DFT results

r2SCAN shifted to the HSE06 gap gives tetragonal K$_3$NpO$_2$F$_5$ [I4$_1$/amd] a n(E ⊥ c) at 589 nm of 1.57 and a c-axis refractive index at 589 nm of 1.50.